We ran DFT (r2SCAN) on Ag6Zn7 [R-3m] and found that its heat of formation is -0.1 eV atom⁻¹.
We ran r2SCAN+rVV10 on ReSeS [P-1] and found that its heat of formation is -0.6 eV atom⁻¹.
When Ni2PtMn [I-4m2] is calculated with RPA@PBEsol (remark: not the ground state; doubtful: it includes the strain energy of another functional's geometry), the heat of formation is -0.2 eV atom⁻¹.
We ran hybrid DFT (HSE06) on GaSc2YN4 [Cm] (remark: doubtful: it includes the strain energy of another functional's geometry) and found that its heat of formation is -1.5 eV atom⁻¹.
When CsKSeF6 [P312] is calculated with PBEsol+D3(BJ), the heat of formation is -2.3 eV atom⁻¹.
When InAgCuY [F-43m] is calculated with DFT (r2SCAN), the heat of formation is -0.4 eV atom⁻¹.
We ran DFT (r2SCAN) on IrTi2 [I4/mmm] and found that its heat of formation is -0.8 eV atom⁻¹.
When TiWZr2Te8 [C2/m] is calculated with DFT (LDA) (remark: doubtful: it includes the strain energy of another functional's geometry), the heat of formation is -0.6 eV atom⁻¹.
When HfCr2 [Fd-3m] is calculated with DFT (r2SCAN), the heat of formation is 0.1 eV atom⁻¹.
When a random alloy of CaVRhO4 [P21/c] is calculated with r2SCAN+U, the heat of formation is -2.3 eV atom⁻¹.
We ran DFT (r2SCAN) on CrFe2As6 [P2/m] and found that its heat of formation is -0.2 eV atom⁻¹.
We ran DFT (r2SCAN) on NbSc2KO6 [C2/m] and found that its heat of formation is -3.2 eV atom⁻¹.